Calculated properties

According to PBE+U, KMnSi2O6 (space group C2/c, #15) has a conventional cell volume of 481.2 Å³ and a number of atoms in the cell of 40. At the r²SCAN level, Zn2SeTe (space group P3m1) shows a conventional cell volume of 102.5 Å³, a number of atoms in the cell of 4 and a volume per atom of 25.63 Å³.